Calculations on monoclinic La2Lu2PSbBi2 [P2/m, #10] with r2SCAN+SOC yield a unit cell volume of 244.3 Å³ and a number of formula units Z of 1.

Calculations on monoclinic MgCu2SnTe3Se [Cm, #8] with DFT-PBEsol yield a unit cell volume (16 atoms) of 444.7 Å³ and a volume per atom of 27.79 Å³.

Calculations on orthorhombic CaAlSn5 [Cmc2_1, #36] with DFT (r2SCAN) yield a unit cell volume of 831.6 Å³ and a number of atoms in the cell of 28.

With r2SCAN+D3(BJ), we obtain for triclinic BaIrO5 [P-1, #2] a unit cell volume of 190.4 Å³ and a number of atoms in the cell of 14.

With DFT (r2SCAN), we obtain for Zr4Fe2N [Fd-3m] a unit cell volume (Z = 16) of 1840 Å³.

With DFT (r2SCAN), we obtain for VPd3 [P63/mmc] a unit cell volume (Z = 2) of 115.6 Å³.

With DFT (r2SCAN), we obtain for orthorhombic AgHgVO4 [Pnma, #62] a unit cell volume of 400.4 Å³ and a number of formula units Z of 4.

With DFT (r2SCAN), we obtain for hexagonal Sc5Bi3N [P6_3/mcm, #193] a unit cell volume (Z = 2) of 383.9 Å³.